Pt3Zn5Sn2 [R-3m]
functional: r2SCAN
cell volume (hexagonal axes): 2646 Å³
number of formula units Z: 15

intermetallic VPd [#129]
functional: r²SCAN+D3(BJ)+SOC
conventional cell volume: 55.53 Å³
number of atoms in the cell: 4

MgCuIn2 [Cmcm]
functional: r²SCAN+rVV10
unit-cell volume (Z = 4): 317.1 Å³

SnSe [R3m]
functional: r²SCAN+rVV10
unit cell volume (hexagonal axes): 162.1 Å³
number of atoms in the cell: 6

intermetallic Li2BaSn [#225]
functional: r2SCAN
cell volume (Z = 4): 413.0 Å³

Ti2V2GeSi [#99]
functional: HSE06
conventional cell volume: 86.84 Å³
number of formula units Z: 1
volume per atom: 14.47 Å³

Zr2SnGeSi2N8 [#6]
functional: PBE
unit cell volume: 197.7 Å³
number of formula units Z: 1

Dy5Sb3 [P63/mcm]
functional: r²SCAN+rVV10
unit cell volume: 429.4 Å³
number of atoms in the cell: 16

lithium trisilicate (Li2Si3O7) [#57]
functional: r2SCAN
cell volume: 572.6 Å³
number of atoms in the cell: 48

Sr2AgO4 [I4/mmm]
functional: MS-PBEl
unit cell volume: 209.2 Å³
number of atoms in the cell: 14

BaSrEuBiO6 [#2]
functional: r2SCAN
unit cell volume (20 atoms): 315.6 Å³

In3AlP4 [I-42m]
functional: HSE06
volume of the unit cell (16 atoms): 387.7 Å³
volume per atom: 24.23 Å³

HfTe2 [P-3m1]
functional: r2SCAN
volume of the conventional unit cell (3 atoms): 96.99 Å³

Cs2Zn3N2S [P21]
functional: r2SCAN
conventional cell volume (Z = 2): 400.6 Å³

copper niobium oxide (Cu3Nb2O8) [#2]
functional: r²SCAN+U
unit cell volume (Z = 1): 149.8 Å³

molybdenum hafnium tantalum carbide (MoHfTaC3) [#44]
functional: r²SCAN+SOC
unit cell volume: 134.8 Å³
number of atoms in the cell: 12

rubidium lithium magnesium chloride (Rb3LiMgCl6) [#167]
functional: r²SCAN+rVV10
unit cell volume (hexagonal axes, Z = 6): 1764 Å³

Cs2CdCr4O14·2H2O [P-1]
functional: r2SCAN
cell volume (Z = 1): 422.8 Å³
volume per atom: 15.66 Å³

SiSn [P3m1]
functional: PBE
cell volume V: 223.0 Å³
number of atoms in the cell: 8
volume per atom: 27.88 Å³

Ti4N4SO [Cm]
functional: r2SCAN
unit-cell volume (20 atoms): 334.7 Å³
volume per atom: 16.73 Å³

CsRuO3 [P63/mmc]
functional: HSE06
volume of the conventional unit cell (10 atoms): 186.6 Å³

lead actinium indium telluride (Pb2AcInTe4) [#119]
functional: r²SCAN+rVV10
conventional cell volume: 572.5 Å³
number of atoms in the cell: 16
volume per atom: 35.78 Å³

cesium yttrium sulfide (CsYS2) [#194]
functional: r2SCAN
unit cell volume: 232.8 Å³
number of atoms in the cell: 8

BaNi2SbAs [#129]
functional: r2SCAN
volume of the conventional unit cell (Z = 2): 205.2 Å³

intermetallic MgCuPd2 [#123]
functional: PET-OMat-S (machine-learned potential)
volume of the unit cell (Z = 1): 58.46 Å³

RbAsTe2 [#160]
functional: LDA
unit cell volume (hexagonal axes): 378.2 Å³
number of formula units Z: 3
volume per atom: 31.51 Å³

CeC2 [I4/mmm]
functional: SevenNet-0 (machine-learned potential)
volume of the conventional unit cell (Z = 2): 89.99 Å³

Cd2STe [Pmc21]
functional: Stillinger-Weber (force field)
volume of the conventional unit cell (8 atoms): 232.8 Å³

MgAl2GeN4 [#65]
functional: HSEsol
volume of the conventional unit cell: 137.8 Å³
number of atoms in the cell: 16

BaBeGeO4 [#8]
functional: PBEsol
unit-cell volume (14 atoms): 201.3 Å³
volume per atom: 14.38 Å³

magnesium copper titanium nitride (Mg3CuTi4N8) [#1]
functional: r2SCAN
unit-cell volume: 180.9 Å³
number of formula units Z: 1

MgHgZnCdS4 [#8]
functional: PET-OMAD-S (machine-learned potential)
unit-cell volume: 364.5 Å³
number of formula units Z: 2